| Crystal | Space group | Theory | Spectral width of the hyperbolic regime [eV] | Average imaginary part of the interband relative permittivity (800–2500 nm) |
|---|---|---|---|---|
| Y₃Ni₃Cu | No. 63 | r2SCAN | 0.00 | 41 |
| Mg₄RhZn | No. 140 | r2SCAN | 0.00 | 26 |